Cs2AuIF8 in Immm by r²SCAN => elastic constant (C11) 29.0 GPa, elastic constant (C12) 7.9 GPa, elastic constant (C13) 15.8 GPa, elastic constant (C22) 39.0 GPa, elastic constant (C23) 19.5 GPa, elastic constant (C33) 51.6 GPa
NiGaGe in R-3m by r²SCAN => elastic constant (C11) 188 GPa, elastic constant (C12) 90.5 GPa, elastic constant (C13) 82.5 GPa, elastic constant (C33) 189 GPa, elastic constant (C44) 30.5 GPa, elastic constant (C14) -4.2 GPa
K₂TiSi₃O₉ in R3 by r²SCAN => elastic constant (C15) -4.3 GPa
Sc₄Pd₃Ga in R-3m by r²SCAN => elastic constant (C11) 172 GPa, elastic constant (C12) 86.2 GPa, elastic constant (C13) 77.8 GPa, elastic constant (C33) 179 GPa, elastic constant (C44) 40.7 GPa, elastic constant (C14) -5.3 GPa
Ag2HgGeTe2S2 in C2 by r2SCAN+rVV10 => elastic constant (C46) 1.9 GPa
YZrGa₆ in P4/mmm by r²SCAN => elastic constant (C11) 145 GPa, elastic constant (C12) 60.3 GPa, elastic constant (C13) 57.9 GPa, elastic constant (C33) 142 GPa, elastic constant (C44) 33.9 GPa, elastic constant (C66) 35.6 GPa
CaRu₂Al₁₀ in Cmcm by r²SCAN => elastic constant (C11) 216 GPa, elastic constant (C12) 59.3 GPa, elastic constant (C13) 63.9 GPa, elastic constant (C22) 249 GPa, elastic constant (C23) 58.5 GPa, elastic constant (C33) 210 GPa
ScNbPt₆ in P4/mmm by r²SCAN => elastic constant (C11) 362 GPa, elastic constant (C12) 186 GPa, elastic constant (C13) 183 GPa, elastic constant (C33) 356 GPa, elastic constant (C44) 134 GPa, elastic constant (C66) 139 GPa
PtGeS in P2₁3 by r²SCAN => elastic constant (C11) 300 GPa, elastic constant (C12) 70.7 GPa, elastic constant (C44) 72.4 GPa
PdSn in Pnma by r²SCAN => elastic constant (C11) 155 GPa, elastic constant (C12) 115 GPa, elastic constant (C13) 88.0 GPa, elastic constant (C22) 141 GPa, elastic constant (C23) 86.8 GPa, elastic constant (C33) 119 GPa
ScZr₂Zn₉ in R-3m by r²SCAN => elastic constant (C11) 177 GPa, elastic constant (C12) 67.7 GPa, elastic constant (C13) 69.9 GPa, elastic constant (C33) 181 GPa, elastic constant (C44) 61.7 GPa, elastic constant (C14) -1.9 GPa
Li₂Mg[B₆O₇(OH)₆]₂·2H₂O in P-1 by r2SCAN+rVV10 => elastic constant (C45) -4.9 GPa, elastic constant (C46) -2.0 GPa, elastic constant (C56) -0.7 GPa
AuSeO₃ in P-1 by r2SCAN+rVV10 => elastic constant (C45) -4.3 GPa, elastic constant (C46) -1.5 GPa, elastic constant (C56) -5.0 GPa
CaAg₃O₄ in Pm-3n by r²SCAN => elastic constant (C11) 200 GPa, elastic constant (C12) 104 GPa, elastic constant (C44) 17.2 GPa
Pd₈Ga₂Te in C2/m by r²SCAN => elastic constant (C11) 133 GPa, elastic constant (C12) 115 GPa, elastic constant (C13) 119 GPa, elastic constant (C22) 198 GPa, elastic constant (C23) 149 GPa, elastic constant (C33) 190 GPa
Cu₅Sn in C2/m by r²SCAN => elastic constant (C44) 69.7 GPa, elastic constant (C55) 34.2 GPa, elastic constant (C66) 67.8 GPa, elastic constant (C15) 24.2 GPa, elastic constant (C25) 1.0 GPa, elastic constant (C35) -20.3 GPa
Nb₃CAs in Cmcm by r²SCAN => elastic constant (C44) 46.4 GPa, elastic constant (C55) 122 GPa, elastic constant (C66) 142 GPa
Ba₃Fe₂O₇ in I4/mmm by r2SCAN+U => elastic constant (C11) 189 GPa, elastic constant (C12) 83.4 GPa, elastic constant (C13) 77.6 GPa, elastic constant (C33) 177 GPa, elastic constant (C44) 49.0 GPa, elastic constant (C66) 94.9 GPa
C₁₆H₁₀Cl₄O₆Zn in P-1 by r2SCAN+rVV10 => elastic constant (C44) 7.1 GPa, elastic constant (C55) 8.0 GPa, elastic constant (C66) 6.1 GPa, elastic constant (C14) -1.5 GPa, elastic constant (C15) -3.1 GPa, elastic constant (C16) -0.6 GPa
A-type yttrium oxide in P-3m1 by r²SCAN => elastic constant (C11) 262 GPa, elastic constant (C12) 149 GPa, elastic constant (C13) 101 GPa, elastic constant (C33) 183 GPa, elastic constant (C44) 88.2 GPa, elastic constant (C14) 52.7 GPa
Y4PdCu3 in Pmm2 by r²SCAN => elastic constant (C44) 30.0 GPa, elastic constant (C55) 12.4 GPa, elastic constant (C66) 34.0 GPa
Cu₂MnTe₂ in F-43m by r²SCAN => elastic constant (C11) 77.1 GPa, elastic constant (C12) 57.2 GPa, elastic constant (C44) 37.6 GPa
Lu₃TaO₇ in C222₁ by r²SCAN => elastic constant (C11) 208 GPa, elastic constant (C12) 84.2 GPa, elastic constant (C13) 118 GPa, elastic constant (C22) 319 GPa, elastic constant (C23) 114 GPa, elastic constant (C33) 330 GPa
La₂MnIr₃ in R-3m by r²SCAN => elastic constant (C11) 223 GPa, elastic constant (C12) 86.4 GPa, elastic constant (C13) 108 GPa, elastic constant (C33) 247 GPa, elastic constant (C44) 26.8 GPa, elastic constant (C14) 3.5 GPa